Simulation summary

| Formula | Space group | Theory | Result |
|---|---|---|---|
| Sc2Ni2SnS | R3m | GGA-PBEsol | unit cell volume (hexagonal axes) 302.8 Å³; number of formula units Z 3 |
| Ca3SbBO3 | P63/mmc | r²SCAN | unit cell volume 291.5 Å³; number of atoms in the cell 16 |
| MgIn$_2$Se$_4$ (magnesium indium selenide) | R-3m | HSE | unit cell volume (hexagonal axes, 21 atoms) 604.6 Å³ |
| FrICl6 | R-3m, #166 | r2SCAN+rVV10 | unit cell volume (hexagonal axes) 762.7 Å³; number of formula units Z 3 |